According to r2SCAN, Sn2PtFeTa2 in I-42d has a main component Vzz of the EFG tensor at Ta of 3.02 ×10²¹ V/m², a quadrupole asymmetry parameter for tantalum of 0.91, an unsigned quadrupole coupling constant (QCC) of Ta of 232 MHz, a highest Ta NQR frequency of 45.2 MHz, a main component Vzz of the EFG tensor at Fe of 0.79 ×10²¹ V/m² and a quadrupole asymmetry parameter for iron of 0.00.
According to r2SCAN, Y3AsS6 in Cmc21 has a main component Vzz of the EFG tensor at As of -12.1 ×10²¹ V/m², a quadrupole asymmetry parameter for arsenic of 0.45, an unsigned quadrupole coupling constant (QCC) of As of 90.8 MHz and a highest As NQR frequency of 46.9 MHz.
According to r²SCAN+rVV10, CdMg3Te4 in P-43m has a main component Vzz of the EFG tensor at Mg of -0.094 ×10²¹ V/m², a quadrupole asymmetry parameter for magnesium of 0.00, an unsigned quadrupole coupling constant (QCC) of Mg of 0.450 MHz, a highest Mg NQR frequency of 0.135 MHz, a main component Vzz of the EFG tensor at Cd of 0.00 ×10²¹ V/m² and a main component Vzz of the EFG tensor at Te of 9.66 ×10²¹ V/m².
At the r2SCAN level, Bi2Ti6N in P-3m1 shows a main component Vzz of the EFG tensor at Ti of 4.73 ×10²¹ V/m², a quadrupole asymmetry parameter for titanium of 0.91, an unsigned quadrupole coupling constant (QCC) of Ti of 28.3 MHz, a highest Ti NQR frequency of 5.52 MHz, a main component Vzz of the EFG tensor at Bi of 4.21 ×10²¹ V/m² and a quadrupole asymmetry parameter for bismuth of 0.04.